Computed values

[DFT (r2SCAN)] Zr6Co4AgAu intermetallic (space group I4/mmm), -0.5% uniaxial strain along [001]: DOS within ~0.4 eV of E_F = 1.083 states/eV per atom, E_strained − E_unstrained = -0.009 meV per atom, tension-positive uniaxial stress = -0.231 GPa
[r²SCAN+rVV10] tungsten palladium nickel germanide (WPdNi2Ge2) (space group P4mm), neutral Ge-on-Pd antisite, 24-atom cell: DOS within ~0.4 eV of E_F = 0.570 states/eV per atom
[DFT (PBEsol)] CrTiN2 (space group Cm): DOS within ~0.4 eV of E_F = 0.501 states/eV per atom, maximum site-projected spin moment = 1.840 μ_B
[r²SCAN+SOC] Hf2MoGa5 intermetallic (space group I4/mmm), neutral Ga monovacancy (next to 6 Ga, 4 Hf and 2 Mo), 32-atom cell: DOS within ~0.4 eV of E_F = 0.453 states/eV per atom
[DFT (PBEsol)] NbMo4Pt2Cu intermetallic (space group P-4m2), Pd on the Cu site, 1 in 4: DOS within ~0.4 eV of E_F = 0.787 states/eV per atom
[DFT (LDA)] iron nickel boride (Fe3Ni20B6) (space group Fm-3m): DOS within ~0.4 eV of E_F = 0.777 states/eV per atom, near-E_F spin polarization = -24.33 %, maximum site-projected spin moment = 2.988 μ_B
[BLYP] ordered Mo3Mg0.5Cd0.5 (space group Pm-3), 1 + 1 superlattice (remark: doubtful: the average over energy may be far from the value at the Fermi level itself, and can even change the other way): DOS within ~0.4 eV of E_F = 0.648 states/eV per atom
[SCAN+rVV10] Ni3Li (space group Pm-3m): DOS within ~0.4 eV of E_F = 0.813 states/eV per atom, near-E_F spin polarization = -55.32 %, maximum site-projected spin moment = 0.584 μ_B
[optB88-vdW] In (space group Cmcm): DOS within ~0.4 eV of E_F = 0.480 states/eV per atom
[hybrid DFT (HSE06)] PuPd2Si2 (space group I4/mmm): DOS within ~0.4 eV of E_F = 0.506 states/eV per atom, maximum site-projected spin moment = 4.831 μ_B
[HSE12] Ca3YLu2Ir6 (space group Cmmm): DOS within ~0.4 eV of E_F = 0.287 states/eV per atom
[r²SCAN+rVV10] TiNb2Ru3 intermetallic (space group P4/mmm), Ta on the Ti site, 1 in 4: DOS within ~0.4 eV of E_F = 0.869 states/eV per atom
[DFT (r2SCAN)] yttrium copper selenide (Y2CuSe) (space group P2_1/m), neutral Se monovacancy, 32-atom cell: DOS within ~0.4 eV of E_F = 0.676 states/eV per atom
[hybrid DFT (HSE06)] Co3Ga4 (space group C2/m): DOS within ~0.4 eV of E_F = 0.466 states/eV per atom
[DFT (PBEsol)] ordered Sr1.5Ca0.5ScAg4Ge3 (space group Fmm2): DOS within ~0.4 eV of E_F = 0.456 states/eV per atom, formation energy referenced to the P-4m2 phases of Ca2ScAg4Ge3 and Sr2ScAg4Ge3 = 1.840 meV per atom
[DFT (r2SCAN)] Ca4IrRh3Ag2 intermetallic (space group Cm): DOS within ~0.4 eV of E_F = 0.643 states/eV per atom, highest Γ-point phonon frequency of the simulation cell = 233.4 1/cm, formation energy referenced to the Immm phases of Ca2Rh2Ag and Ca2Ir2Ag = 9.381 meV per atom
[vdW-DF3-opt2] titanium vanadium molybdenum carbide (Ti2VMoC4) (space group R3m), Hf on the Ti site (site 1 of 2), 1 in 8 (remark: doubtful: the cells may differ in a second way, such as a distortion that only some of them made, so their differences needn't come from the stated change): DOS within ~0.4 eV of E_F = 0.371 states/eV per atom
[DFT (PBEsol)] ruthenium cobalt gallium germanide (RuCoGaGe) (space group F-43m), Si on the Ga site, 1 in 8: DOS within ~0.4 eV of E_F = 0.523 states/eV per atom
[hybrid DFT (HSE06)] ScAu2Zn intermetallic (space group Fm-3m), Ta on the Sc site, 1 in 8: DOS within ~0.4 eV of E_F = 0.380 states/eV per atom
[DFT (r2SCAN)] iron aluminum vanadium silicide (Fe6Al3VSi2) (space group Cmmm), +1.6% uniaxial strain along [001]: DOS within ~0.4 eV of E_F = 0.701 states/eV per atom, E_strained − E_unstrained = 2.723 meV per atom, tension-positive uniaxial stress = 5.087 GPa
[DFT (LDA)] SrAu2Zn2 intermetallic (space group I4/mmm): DOS within ~0.4 eV of E_F = 0.405 states/eV per atom
[DFT (r2SCAN)] CuPd6AuSn4 intermetallic (space group P-3m1), Mg on the Au site, 1 in 4: DOS within ~0.4 eV of E_F = 0.311 states/eV per atom
[EV93] ordered Sn0.5Ge0.5 (space group P-4m2), neutral Cu in an interstitial position, 32-atom cell: DOS within ~0.4 eV of E_F = 0.128 states/eV per atom
[HISS] tantalum boride (Ta3B4) (space group Immm), Mo on the Ta site (12-fold site), 1 in 15: DOS within ~0.4 eV of E_F = 0.228 states/eV per atom
[SOGGA] Ta2CrFe3 (space group R-3m), Mn substituting for Cr, 1 in 4: DOS within ~0.4 eV of E_F = 1.306 states/eV per atom, near-E_F spin polarization = -9.27 %, total spin magnetic moment of the cell = 4.399 μ_B, maximum site-projected spin moment = 0.505 μ_B
[DFT (PBEsol)] La2Sc4Ge3O2 (space group I4/mmm), Se on the O site, 1 in 6 (remark: doubtful: it relaxed to a cell whose proportions differ from the given one's by over 8%): DOS within ~0.4 eV of E_F = 0.608 states/eV per atom
[DFT (r2SCAN)] Fe2Co (space group P-6m2): DOS within ~0.4 eV of E_F = 1.567 states/eV per atom
[TASK] ordered In2Se0.5S0.5 (space group R-3m): DOS within ~0.4 eV of E_F = 0.265 states/eV per atom
[N12] scandium chromium oxide (ScCrO4) (space group I4_1/amd), vanadium on the Cr site, 1 in 6: DOS within ~0.4 eV of E_F = 0.336 states/eV per atom, near-E_F spin polarization = 90.77 %, total spin magnetic moment of the cell = 4.991 μ_B, maximum site-projected spin moment = 0.878 μ_B
[DFT (r2SCAN)] Mg5PdZn2 (space group Fmmm), Ni substituting for Pd, 1 in 4: DOS within ~0.4 eV of E_F = 0.315 states/eV per atom
[HISS] scandium sulfide (Sc2S) (space group P4/nmm): DOS within ~0.4 eV of E_F = 0.485 states/eV per atom
[DFT (PBEsol)] Hf2NbRh6Zn3 intermetallic (space group Immm): DOS within ~0.4 eV of E_F = 0.453 states/eV per atom, polycrystalline shear modulus in the Voigt-Reuss-Hill approximation = 51.20 GPa, Hill-averaged Young's modulus = 142.2 GPa, highest Γ-point phonon frequency of the simulation cell = 223.2 1/cm, formation energy referenced to the Fm-3m phases of HfRh2Zn and NbRh2Zn = -4.633 meV per atom, Poisson's ratio from the Hill-averaged bulk and shear moduli = 0.388